compound, symmetry, theory, result
tetragonal Ag2MgSe4Si, #121, r²SCAN+rVV10, conventional cell volume (16 atoms) 397.0 Å³
orthorhombic Ba3C, #67, DFT-PBEsol, conventional cell volume 601.5 Å³; number of formula units Z 4